| formula | symmetry | theory | S_vib(50 K) [J/(mol K)] | S_vib(100 K) [J/(mol K)] | S_vib(200 K) [J/(mol K)] | S_vib(298 K) [J/(mol K)] | S_vib(600 K) [J/(mol K)] | S_vib(1000 K) [J/(mol K)] |
|---|---|---|---|---|---|---|---|---|
| fluorite-type niobium dihydride (NbH2) | Fm3̄m, cubic | DFT (r2SCAN) | 2.4 | 10.5 | 24.3 | 34.5 | 61.2 | 90.6 |